We ran hybrid DFT (HSE06) on monoclinic In3Al2As2NP2 in Cm and found that its conventional cell volume is 436.0 Å³, its number of atoms in the cell is 20 and its volume per atom is 21.80 Å³.

We ran r²SCAN+rVV10 on orthorhombic K2SnAs2 in Ibam and found that its conventional cell volume (20 atoms) is 662.8 Å³.

When CsOsNO3 in Pnma is calculated with DFT (r2SCAN), the conventional cell volume (24 atoms) is 495.3 Å³.

We ran DFT (r2SCAN) on rhombohedral In6MoO12 in R-3 and found that its conventional cell volume (hexagonal axes, 57 atoms) is 701.1 Å³.

When orthorhombic Ta2CrFe3 in Cmcm is calculated with DFT-PBE, the conventional cell volume (Z = 4) is 312.0 Å³.

We ran DFT (r2SCAN) on tetragonal CaFeRuP2 in I-4m2 and found that its conventional cell volume is 153.4 Å³ and its number of atoms in the cell is 10.

We ran AM05 on orthorhombic ScHgGaAl in Pmmm and found that its conventional cell volume (4 atoms) is 72.04 Å³.

When trigonal LiNb3I8 in P3m1 is calculated with r²SCAN+D4, the conventional cell volume is 385.2 Å³ and the number of atoms in the cell is 12.

When VW2Se6 in P-31m is calculated with rVV10, the conventional cell volume (9 atoms) is 190.9 Å³.

When V6ZnSn in P4/mmm is calculated with DFT (r2SCAN), the conventional cell volume (Z = 1) is 118.2 Å³.

We ran DFT (r2SCAN) on HfAg in P4/nmm and found that its conventional cell volume is 76.88 Å³ and its number of atoms in the cell is 4.

When cubic barium vanadium sulfide (BaVS3) in Pm-3m is calculated with mBEEF (remark: doubtful), the conventional cell volume is 108.9 Å³ and the number of atoms in the cell is 5.

When hexagonal Mg6LuHf in P-6m2 is calculated with DFT-PBE, the conventional cell volume is 186.4 Å³ and the number of formula units Z is 1.

We ran DFT-PBEsol on tetragonal Co2NiCuAl4 in P4mm and found that its conventional cell volume is 93.83 Å³ and its number of atoms in the cell is 8.

When tetragonal Ni5Ir in P4/mmm is calculated with MACE-MPA-0 (machine-learned potential), the conventional cell volume is 69.83 Å³, the number of formula units Z is 1 and the volume per atom is 11.64 Å³.

We ran DFT-PBE on orthorhombic DyPd2Ga in Pnma and found that its conventional cell volume is 296.6 Å³, its number of atoms in the cell is 16 and its volume per atom is 18.54 Å³.

We ran DFT (r2SCAN) on orthorhombic ScW2Re3B4 in Pmmm and found that its conventional cell volume (10 atoms) is 114.5 Å³.

We ran DFT-PBEsol on monoclinic InAlGaP2As in C2 and found that its conventional cell volume (Z = 4) is 544.6 Å³ and its volume per atom is 22.69 Å³.

When orthorhombic AlSnO(BO3) in Pnma is calculated with DFT (r2SCAN), the conventional cell volume (Z = 4) is 318.4 Å³.

When tetragonal Co2NiCu2Al5 in P4mm is calculated with SevenNet-l3i5 (machine-learned potential), the conventional cell volume is 125.8 Å³ and the number of atoms in the cell is 10.

When hexagonal calcium chloride hydroxide (Ca(OH)Cl) in P6_3mc is calculated with r²SCAN+rVV10, the conventional cell volume (8 atoms) is 124.7 Å³.

When monoclinic Sr4BiSbBr2 in P2_1/m is calculated with DFT-PBEsol, the conventional cell volume (Z = 2) is 574.7 Å³.

When orthorhombic strontium trisulfide (SrS3) in Aea2 is calculated with DFT-PBE, the conventional cell volume is 411.8 Å³ and the number of atoms in the cell is 16.

We ran PET-MAD-S 1.6 (machine-learned potential) on orthorhombic Sr2HfZrF12 in C222 and found that its conventional cell volume is 437.8 Å³ and its number of formula units Z is 2.